Calculated properties

Task: estimate the DFT-r2SCAN result for Ni10CoFe [C2/m] (remark: doubtful: two programs disagree under PBEsol; another spin order may be lower).
Answer: magnetic moment 12.06 μB per formula unit